DFT results

[r2SCAN] InLaO₆Te (P-31c), T/K = 600: median mean free path of heat carriers = 15 nm, median velocity of the phonons responsible for heat conduction = 2.7 km/s, median relaxation time τ of the heat carriers = 4.6 ps
[r2SCAN] gahnite (Al₂O₄Zn), T/K = 600: median mean free path of heat carriers = 40 nm, median velocity of the phonons responsible for heat conduction = 4.4 km/s, median relaxation time τ of the heat carriers = 7.2 ps
[r²SCAN+rVV10] Ba₄Ga₂S₅Te₂ (P4/mbm), T/K = 600: median mean free path of heat carriers = 17 nm, median velocity of the phonons responsible for heat conduction = 2.1 km/s, median relaxation time τ of the heat carriers = 6.8 ps
[r2SCAN] T′-CuNd₂O₄ (I4/mmm), T/K = 600: median mean free path of heat carriers = 4.1 nm, median velocity of the phonons responsible for heat conduction = 3.1 km/s, median relaxation time τ of the heat carriers = 2.1 ps
[r²SCAN+U] Ca₂NbO₆W (P2₁/c), T/K = 600: median mean free path of heat carriers = 15 nm, median velocity of the phonons responsible for heat conduction = 3.3 km/s, median relaxation time τ of the heat carriers = 3.7 ps
[r²SCAN+U] BCrMgO₄ (Pnma), T/K = 600: median mean free path of heat carriers = 20 nm, median velocity of the phonons responsible for heat conduction = 4.9 km/s, median relaxation time τ of the heat carriers = 3.8 ps
[r²SCAN+rVV10] BaLu2Te4 (Pnma), at 300 K: median mean free path of heat carriers = 31 nm, median velocity of the phonons responsible for heat conduction = 1.6 km/s, median relaxation time τ of the heat carriers = 17 ps
[r²SCAN+rVV10] cristobalite-like GeSe₂ (I-42d), T/K = 300: median mean free path of heat carriers = 27 nm, median velocity of the phonons responsible for heat conduction = 1.6 km/s, median relaxation time τ of the heat carriers = 16 ps
[r2SCAN] UNCl (P4/nmm), at 300 K: median mean free path of heat carriers = 9.4 nm, median velocity of the phonons responsible for heat conduction = 2.4 km/s, median relaxation time τ of the heat carriers = 5.3 ps
[r2SCAN] GeSe₄Zn₂ (I-42m), T/K = 300: median mean free path of heat carriers = 87 nm, median velocity of the phonons responsible for heat conduction = 2.1 km/s, median relaxation time τ of the heat carriers = 40 ps
[r2SCAN] Cu₂S₃Sn (Cc), T/K = 300: median mean free path of heat carriers = 150 nm, median velocity of the phonons responsible for heat conduction = 2.5 km/s, median relaxation time τ of the heat carriers = 56 ps
[r2SCAN] Ca₃CuIrO₆ (C2/c), T/K = 300: median mean free path of heat carriers = 21 nm, median velocity of the phonons responsible for heat conduction = 2.9 km/s, median relaxation time τ of the heat carriers = 5.3 ps